r2SCAN+rVV10 predicts that C$_{13}$H$_{8}$Cl$_{2}$O in C2/c has a stiffness coefficient c$_{44}$ of 4.3 GPa, a stiffness coefficient c$_{55}$ of 4.6 GPa, a stiffness coefficient c$_{66}$ of 7.9 GPa, a stiffness coefficient c$_{15}$ of 3.7 GPa, a stiffness coefficient c$_{25}$ of 1.2 GPa and a stiffness coefficient c$_{35}$ of -0.6 GPa. r²SCAN gives MgPt$_{2}$In in P4/mmm a G-modulus of 66.5 GPa, a modulus of elasticity of 175 GPa, a ν of 0.31, a density ρ of 13.3 g/cc, a bulk modulus of elasticity of 156 GPa and a universal anisotropic index of 0.28. SevenNet-l3i5 (machine-learned potential) predicts that MgLa$_{2}$HfO$_{6}$ in R$\bar{3}$ has a wavenumber of the lowest-lying optical phonon at the Brillouin zone centre (negative if imaginary) of -40.69 cm-1. r2SCAN+rVV10 predicts that Rh5NiAl6 in Cmmm has a mean atomic volume of 12.9 Å^3/atom. r²SCAN gives the NaCaNi$_{2}$Ti$_{8}$N$_{12}$ (401) surface in C2/m an E$_{surf}$ of 1.25 J/m^2. r²SCAN predicts that Pd5Ga2Ge in Pbam has a Re ε$_{r}$ at 633 nm wavelength of -3.6 and a dielectric loss factor ε″ at 633 nm wavelength of 18. r²SCAN predicts that niobium(IV) oxide in P$\bar{1}$ has a density of states at the Fermi energy of 0.23 per eV per atom. r2SCAN+U+rVV10 predicts that LiMnI$_{3}$ in C2/m has a magnetic moment of 0.00 Bohr magnetons per atom.